Calculated properties

Bi3TeS2 [#164] was studied in r2SCAN+D4, where its magnetic moment per formula unit equals 0.00 μB.

NiCN2 [#63] was studied in DFT-LDA, where its net moment equals 0.00 μB/formula unit.